DyNiBi [F-43m]
functional: r2SCAN
electronic permittivity: 19.8
ionic permittivity: 2.85
refractive index: 4.45
birefringence: 0.000
reflectance below the gap: 0.401
electronic polarisability: 13.7 Å³ per formula unit